DFT results

## MnPd2Au (space group P4/mmm)
DFT-PBEsol results
current-weighted carrier mean free path ℓ (300 K): 47 nm
current spin polarization (majority spin positive): 63 %